Calculated properties

[LDA] Ba2GaNbO6 [Fm-3m, No. 225]: volume of the unit cell (40 atoms) = 507.3 Å³
[PET-OMat-S (machine-learned potential)] GdLaPd4 [F-43m, No. 216]: unit cell volume (24 atoms) = 476.0 Å³
[PBEsol] Ag2CuAl [P4/mmm, No. 123]: unit cell volume (Z = 1) = 59.42 Å³
[r2SCAN+rVV10] AgTaSb2S6 [P21/c, No. 14]: cell volume V (Z = 4) = 909.6 Å³, volume per atom = 22.74 Å³